{"formula": "Ra2UPuO6", "sg": "Fm-3m", "xc": "r2SCAN+U", "computed least direct gap [eV]": 0.77, "computed band gap with spin-orbit coupling [eV]": 0.39}